CrNbGaC (P6_3/mmc), substitutionally disordered alloy; r2SCAN meta-GGA; atomic volume: 13 A^3/atom